First-principles data

compound	symmetry	functional	remark	total magnetic moment per formula unit [μB]
monoclinic Zr$_5$CrN$_6$	C2/m	vdW-DF2	not the ground state	2.45
orthorhombic Sc$_3$SbTe$_2$	Immm	r2SCAN+rVV10	-	0.00
Fr2LiPuI6	Fm-3m	r2SCAN+rVV10	-	0.00
CeRu3Si2	Cccm	r²SCAN	the magnetic order is undecided	0.37
Ti3Ta3N7	P1	GGA-PBEsol	-	0.00
chalcopyrite copper iron disulfide	-	BEEF-vdW	in its own antiferromagnetic order	0.00
La2GeSe	P4/mmm	r2SCAN+rVV10	-	0.00
FeSi2	P6/mmm	HSE	another spin order may be lower	3.09
trigonal CuCdMnF$_6$	P-31c	PBE+U	another spin order may be lower	4.00
monoclinic Y$_4$Hf$_5$N$_{10}$	P2/m	LDA	-	0.00
Ta4CdC2	P63/mmc	r²SCAN	-	0.00
rhombohedral CuAu$_6$In$_3$	R-3	r²SCAN	-	0.00